According to PBEsol+DMFT, the In2 O1 Ti6(10-10) surface (space group #164) (5.1 Å thick film) has a γ of 48.501 mJ/(mol K²).

At the r²SCAN+rVV10 level, amorphous Ge48Te52 (remark: a learned potential made the glass) shows a vibrational entropy (300 K) of 5.47 k_B per atom and a zero-point energy (ZPE) of 20.9 meV/atom.